Calculated properties

r2SCAN+rVV10 predicts that LiPd2Al (I4/mmm) has a total magnetic moment of 0.00 μB/formula unit.
DFT (LDA) predicts that Fe2Pt3Pd3 (P4mm) (remark: another spin order may be lower) has a total magnetic moment of 8.40 μB/formula unit.
DFT-r2SCAN predicts that Cs2B3C13 (Pmm2) has a total magnetic moment of 0.00 μB/formula unit.
DFT-r2SCAN gives RuCoGeSi (P21) (remark: another spin order may be lower) a total magnetic moment of 1.00 μB/formula unit.
r2SCAN+rVV10 gives NaAg3O2 (Ibam) a total magnetic moment of 0.00 μB/formula unit.
r2SCANh gives La7Ti8VSb8O48 (P312) (remark: the magnetic order is undecided) a total magnetic moment of 2.00 μB/formula unit.
DFT-PBE predicts that CaGeO3 (R-3) has a total magnetic moment of 0.00 μB/formula unit.
DFT-HSE06 predicts that AcAlN2 (P21/c) has a total magnetic moment of 0.00 μB/formula unit.
DFT-HSE06 predicts that Ca6HfS8 (Fm-3m) has a total magnetic moment of 0.00 μB/formula unit.
DFT-HSE06 predicts that CdZnO2 (Pmc21) has a total magnetic moment of 0.00 μB/formula unit.
DFT (LDA) gives LaNdO3 (P3m1) (remark: other calculations of this phase find no net moment) a total magnetic moment of 3.0 μB/formula unit.
DFT-PBEsol gives Cu2Zn10H (P-3m1) a total magnetic moment of 0.00 μB/formula unit.
r2SCAN+U gives Sr2CoVO6 (Fm-3m) a total magnetic moment of 0.00 μB/formula unit.
r2SCAN+rVV10 predicts that NpAsTe (I4/mmm) has a total magnetic moment of 0.00 μB/formula unit.
r2SCAN+U+rVV10 predicts that FeRhO2(SO4) (Pm) (remark: the magnetic order is undecided) has a total magnetic moment of 0.10 μB/formula unit.
DFT-r2SCAN predicts that RbKS (Pnma) has a total magnetic moment of 0.00 μB/formula unit.
DFT-r2SCAN predicts that Ca12MgAg5 (Immm) has a total magnetic moment of 0.00 μB/formula unit.
DFT-r2SCAN gives zinc-blende CdTe a total magnetic moment of 0.00 μB/formula unit.
DFT-PBEsol predicts that In2Ga2ZnCuO8 (Pm) (remark: another spin order may be lower) has a total magnetic moment of 1.01 μB/formula unit.
DFT-PBEsol gives Zr2VRu3Si3 (Amm2) (remark: another spin order may be lower) a total magnetic moment of 1.18 μB/formula unit.
DFT-r2SCAN gives CsNaSi6As6 (P21/m) a total magnetic moment of 0.00 μB/formula unit.
DFT-HSE06 predicts that Mg4Ni3Ga2O10 (C2/m) has a total magnetic moment of 0.00 μB/formula unit.
DFT-r2SCAN predicts that Y5Pd2Bi (I4/mcm) has a total magnetic moment of 0.00 μB/formula unit.
DFT-PBEsol predicts that cubic double perovskite La2MnCoO6 (Fm-3m) has a total magnetic moment of 5.84 μB/formula unit.
r2SCAN+rVV10 predicts that AuInCl4 (C2/c) has a total magnetic moment of 0.00 μB/formula unit.
DFT-r2SCAN gives Ti3In2MnO9 (C2/m) (remark: another spin order may be lower) a total magnetic moment of 5.00 μB/formula unit.
HSE12 predicts that MnNiAl2 (P4/mmm) has a total magnetic moment of 3.90 μB/formula unit.
DFT (LDA) predicts that FePt3Zn2 (P4/mmm) has a total magnetic moment of 3.48 μB/formula unit.
r2SCAN+U+rVV10 predicts that FePdOCl3 (C2/m) has a total magnetic moment of 0.00 μB/formula unit.
DFT-PBE predicts that Li12Si3B2 (R-3m) has a total magnetic moment of 0.00 μB/formula unit.
DFT-r2SCAN predicts that CsCoO2 (Fd-3m) (remark: the magnetic order is undecided) has a total magnetic moment of 1.0 μB/formula unit.
r2SCAN0 predicts that Na4Hf3O7(O2) (P212121) has a total magnetic moment of 0.00 μB/formula unit.